Calculated properties

When monoclinic ordered Ta0.25Nb0.75N [C2/m] is calculated with MACE-MPA-0 (machine-learned potential), the volume of the conventional unit cell is 178.6 Å³ and the number of atoms in the cell is 16.
When orthorhombic Au1 Ge4 Rb3 [Pmmn] is calculated with r²SCAN, the volume of the conventional unit cell is 532.6 Å³ and the number of formula units Z is 2.
We ran r²SCAN on orthorhombic Ge1 Pd2 Si1 [Pmc21] and found that its volume of the conventional unit cell is 123.8 Å³, its number of formula units Z is 2 and its volume per atom is 15.48 Å³.
We ran MACE-MPA-0 (machine-learned potential) on tetragonal TlInSe2 [I4/mcm] and found that its volume of the conventional unit cell (Z = 4) is 483.0 Å³.
When tetragonal As3 Ca2 Rb5 [I4/mmm] is calculated with PET-MAD-S 1.6+D3(BJ) (machine-learned potential), the volume of the conventional unit cell (20 atoms) is 705.7 Å³.
We ran PET-MAD-S 1.6+D3(BJ) (machine-learned potential) on KNa2YCl6 [R-3] and found that its volume of the conventional unit cell (hexagonal axes, 30 atoms) is 860.6 Å³.
We ran PET-OMat-S (machine-learned potential) on hexagonal Ge6 Mn6 Zr1 [P6/mmm] and found that its volume of the conventional unit cell is 184.6 Å³ and its number of atoms in the cell is 13.
When MgCrF4 [Cmmm] is calculated with GGA-PBE, the volume of the conventional unit cell is 146.3 Å³ and the number of atoms in the cell is 12.
We ran GGA-PBEsol on trigonal Al1 In5 N3 Sb3 [P3m1] and found that its volume of the conventional unit cell (12 atoms) is 261.6 Å³.
When tetragonal Cs2 F4 Zn1 [I4/mmm] is calculated with GGA-PBEsol, the volume of the conventional unit cell (14 atoms) is 260.5 Å³.
When rhombohedral Co3 Pd3 Sn2 [R-3m] is calculated with PET-OMat-S (machine-learned potential), the volume of the conventional unit cell (hexagonal axes) is 361.1 Å³ and the number of atoms in the cell is 24.
We ran optB88-vdW on Y2PbSnO6 [R32] and found that its volume of the conventional unit cell (hexagonal axes, Z = 3) is 467.7 Å³.
We ran r²SCAN+SOC on Ba2Cd2Au4ZnAg [C222] and found that its volume of the conventional unit cell is 490.1 Å³, its number of formula units Z is 2 and its volume per atom is 24.51 Å³.
We ran r²SCAN on Ta2Co [I4/mcm] and found that its volume of the conventional unit cell (12 atoms) is 183.5 Å³.
We ran r²SCAN on hexagonal Br1 C1 Pr2 [P63/mmc] and found that its volume of the conventional unit cell (Z = 2) is 192.0 Å³ and its volume per atom is 24.00 Å³.
We ran GGA-PBE on Ti10V3Ge [P63/mmc] and found that its volume of the conventional unit cell is 466.8 Å³, its number of atoms in the cell is 28 and its volume per atom is 16.67 Å³.